K2NiF4-type Sr₂FeO₄
functional: r²SCAN+U
E_above_hull: 0.0 meV/atom
electronic DOS g(EF): 0.09 per eV per atom
unenhanced Sommerfeld coefficient γ: 1.47 mJ/(mol K²)
volumetric mass density: 5.30 g/cm3

rhombohedral SrYMg₂Au₄ (R3̄m, rhombohedral)
functional: r²SCAN
E_above_hull: 42 meV/atom
cohesive energy per atom: 3.61 eV atom⁻¹
electronic DOS g(EF): 0.50 per eV per atom
unenhanced Sommerfeld coefficient γ: 9.52 mJ/(mol K²)
volumetric mass density: 9.23 g/cm3
DFT+SOC formation energy: -0.746 eV atom⁻¹